Simulation summary

Al0.125Ga0.875As/In0.5Al0.5P on GaAs(110)
functional: HSE06 + spin-orbit coupling
valence-band edge of Al0.125Ga0.875As above that of In0.5Al0.5P: 0.682 eV
calculated energy gap of Al0.125Ga0.875As: 1.441 eV
calculated energy gap of In0.5Al0.5P: 2.168 eV

YSc0.25In0.75O3/Na0.5Ag0.5TaO3 on Sr0.5Pb0.5TiO3(001)
functional: a dielectric-dependent hybrid + spin-orbit coupling
valence-band edge of YSc0.25In0.75O3 above that of Na0.5Ag0.5TaO3: -0.230 eV
calculated energy gap of YSc0.25In0.75O3: 5.51 eV
calculated energy gap of Na0.5Ag0.5TaO3: 3.52 eV

junction between La0.5Bi0.5Al0.25Sc0.75O3 and BiAlxSc1−xO3 (x = 0.25), strained to Sr0.5Pb0.5TiO3 (001)
functional: a dielectric-dependent hybrid + spin-orbit coupling
valence-band edge of La0.5Bi0.5Al0.25Sc0.75O3 above that of BiAl0.25Sc0.75O3: -0.116 eV
calculated energy gap of La0.5Bi0.5Al0.25Sc0.75O3: 3.657 eV
calculated energy gap of BiAl0.25Sc0.75O3: 3.381 eV

junction between Ba0.5Pb0.5Zr0.5Sn0.5O3 and BaZrO3, strained to Ba0.5Pb0.5Zr0.5Sn0.5O3 (001)
functional: a dielectric-dependent hybrid + spin-orbit coupling
valence-band edge of Ba0.5Pb0.5Zr0.5Sn0.5O3 above that of BaZrO3: 0.515 eV
calculated energy gap of Ba0.5Pb0.5Zr0.5Sn0.5O3: 4.588 eV
calculated energy gap of BaZrO3: 5.260 eV